Simulation summary

We ran r2SCAN meta-GGA on rhombohedral Al₂CO (R-3m) (at 600 K) and found that its cubic forces at classical thermal displacements percent of harmonic is 17, its four phonon percent of heat carrying phonons scattering is 13 and its tunnelling percent of conductivity is 11. When monoclinic AlSeO₄F (C2/c) (at 300 K) is calculated with r2SCAN meta-GGA, the cubic forces at classical thermal displacements percent of harmonic is 14, the four phonon percent of heat carrying phonons scattering is 19 and the tunnelling percent of conductivity is 6. We ran r2SCAN meta-GGA on orthorhombic V₂B₃ (Cmcm) (at 600 K) and found that its cubic forces at classical thermal displacements percent of harmonic is 17, its four phonon percent of heat carrying phonons scattering is 2 and its tunnelling percent of conductivity is 2. We ran r2SCAN meta-GGA on monoclinic RuPSe (P2₁/c) (at 300 K) and found that its cubic forces at classical thermal displacements percent of harmonic is 11, its four phonon percent of heat carrying phonons scattering is 2 and its tunnelling percent of conductivity is 0.00. When orthorhombic VKOF₃ (Pnma) (at 300 K) is calculated with r²SCAN+U, the cubic forces at classical thermal displacements percent of harmonic is 19, the four phonon percent of heat carrying phonons scattering is 17 and the tunnelling percent of conductivity is 32. We ran r²SCAN+U on orthorhombic NiBaO₂ (Cmcm) (at 300 K) and found that its cubic forces at classical thermal displacements percent of harmonic is 17, its four phonon percent of heat carrying phonons scattering is 15 and its tunnelling percent of conductivity is 4. When tetragonal GaHg₂CuTe₄ (I-42m) (at 300 K) is calculated with r²SCAN+rVV10, the cubic forces at classical thermal displacements percent of harmonic is 24, the four phonon percent of heat carrying phonons scattering is 28 and the tunnelling percent of conductivity is 6. We ran r2SCAN meta-GGA on LaRh2O6 (P-31m) (at 300 K) and found that its cubic forces at classical thermal displacements percent of harmonic is 16, its four phonon percent of heat carrying phonons scattering is 7 and its tunnelling percent of conductivity is 4. When monoclinic BiLaO₄ (P2₁/c) (at 300 K) is calculated with r2SCAN meta-GGA, the cubic forces at classical thermal displacements percent of harmonic is 16, the four phonon percent of heat carrying phonons scattering is 7 and the tunnelling percent of conductivity is 9. We ran r2SCAN meta-GGA on y-Y₂Si₂O₇ (at 300 K) and found that its cubic forces at classical thermal displacements percent of harmonic is 13, its four phonon percent of heat carrying phonons scattering is 4 and its tunnelling percent of conductivity is 5. When HfTa(PO4)3 (R3c) (at 300 K) is calculated with r2SCAN meta-GGA, the cubic forces at classical thermal displacements percent of harmonic is 13. When Rb2Li2SiO4 (P-1) (at 300 K) is calculated with r2SCAN meta-GGA, the cubic forces at classical thermal displacements percent of harmonic is 18, the four phonon percent of heat carrying phonons scattering is 14 and the tunnelling percent of conductivity is 23. When monoclinic W₃Dy₂O₁₂ (C2/c) (at 300 K) is calculated with r2SCAN meta-GGA, the cubic forces at classical thermal displacements percent of harmonic is 13, the four phonon percent of heat carrying phonons scattering is 7 and the tunnelling percent of conductivity is 23. When monoclinic Zn₃TeS₂ (Cc) (at 600 K) is calculated with r2SCAN meta-GGA, the cubic forces at classical thermal displacements percent of harmonic is 30, the four phonon percent of heat carrying phonons scattering is 28 and the tunnelling percent of conductivity is 3. When orthorhombic Li₃P₇ (P2₁2₁2₁) (at 300 K) is calculated with r2SCAN meta-GGA, the cubic forces at classical thermal displacements percent of harmonic is 18, the four phonon percent of heat carrying phonons scattering is 22 and the tunnelling percent of conductivity is 34. When trigonal MnMgSbO₆ (P-31c) (at 300 K) is calculated with r²SCAN+U, the cubic forces at classical thermal displacements percent of harmonic is 18, the four phonon percent of heat carrying phonons scattering is 3 and the tunnelling percent of conductivity is 6. When In2IrO6 (Pnnm) (at 300 K) is calculated with r2SCAN meta-GGA, the cubic forces at classical thermal displacements percent of harmonic is 15, the four phonon percent of heat carrying phonons scattering is 6 and the tunnelling percent of conductivity is 4. When orthorhombic Ba₆P₃O (Cmc2₁) (at 300 K) is calculated with r²SCAN+rVV10, the cubic forces at classical thermal displacements percent of harmonic is 23, the four phonon percent of heat carrying phonons scattering is 6 and the tunnelling percent of conductivity is 12. We ran r2SCAN meta-GGA on orthorhombic Ta₃LuO₉ (Pnma) (at 300 K) and found that its cubic forces at classical thermal displacements percent of harmonic is 12, its four phonon percent of heat carrying phonons scattering is 6 and its tunnelling percent of conductivity is 17. When tetragonal ErSF (P4/nmm) (at 300 K) is calculated with r2SCAN meta-GGA, the cubic forces at classical thermal displacements percent of harmonic is 13, the four phonon percent of heat carrying phonons scattering is 6 and the tunnelling percent of conductivity is 4. We ran r²SCAN+U on monoclinic CeH₂CP₂O₆ (C2/m) (at 300 K) and found that its cubic forces at classical thermal displacements percent of harmonic is 14, its four phonon percent of heat carrying phonons scattering is 10 and its tunnelling percent of conductivity is 8. When tetragonal UP₂S₆ (P4₂/m) (at 300 K) is calculated with r²SCAN+rVV10, the cubic forces at classical thermal displacements percent of harmonic is 16, the four phonon percent of heat carrying phonons scattering is 11 and the tunnelling percent of conductivity is 4. When tetragonal MnCu₂SiS₄ (I-42m) (at 300 K) is calculated with r2SCAN meta-GGA, the cubic forces at classical thermal displacements percent of harmonic is 20, the four phonon percent of heat carrying phonons scattering is 14 and the tunnelling percent of conductivity is 2. When KCrV2O7 (P2/c) (at 600 K) is calculated with r²SCAN+U, the cubic forces at classical thermal displacements percent of harmonic is 21, the four phonon percent of heat carrying phonons scattering is 20 and the tunnelling percent of conductivity is 27. When orthorhombic WCa₂SrN₄ (Pbca) (at 600 K) is calculated with r2SCAN meta-GGA, the cubic forces at classical thermal displacements percent of harmonic is 19, the four phonon percent of heat carrying phonons scattering is 13 and the tunnelling percent of conductivity is 40. When Ca3AlN3 (P21/c) (at 300 K) is calculated with r2SCAN meta-GGA, the cubic forces at classical thermal displacements percent of harmonic is 14, the four phonon percent of heat carrying phonons scattering is 10 and the tunnelling percent of conductivity is 21. When YRhTe (F-43m) (at 600 K) is calculated with r2SCAN meta-GGA, the cubic forces at classical thermal displacements percent of harmonic is 23, the four phonon percent of heat carrying phonons scattering is 19 and the tunnelling percent of conductivity is 3. When AlGeS (R-3m) (at 600 K) is calculated with r²SCAN+rVV10, the cubic forces at classical thermal displacements percent of harmonic is 23, the four phonon percent of heat carrying phonons scattering is 15 and the tunnelling percent of conductivity is 1. When ScVO4 (Cmcm) (at 300 K) is calculated with r2SCAN meta-GGA, the cubic forces at classical thermal displacements percent of harmonic is 14, the four phonon percent of heat carrying phonons scattering is 7 and the tunnelling percent of conductivity is 3. We ran r²SCAN+U on tetragonal NbHfCrO₆ (P4₂nm) (at 600 K) and found that its cubic forces at classical thermal displacements percent of harmonic is 20, its four phonon percent of heat carrying phonons scattering is 12 and its tunnelling percent of conductivity is 18. We ran r²SCAN+rVV10 on hexagonal Rh₂Rb₃Br₉ (P6₃/mmc) (at 300 K) and found that its cubic forces at classical thermal displacements percent of harmonic is 22, its four phonon percent of heat carrying phonons scattering is 21 and its tunnelling percent of conductivity is 28. We ran r²SCAN+rVV10 on GaAl2Sb3 (Cc) (at 600 K) and found that its cubic forces at classical thermal displacements percent of harmonic is 24 and its four phonon percent of heat carrying phonons scattering is 29.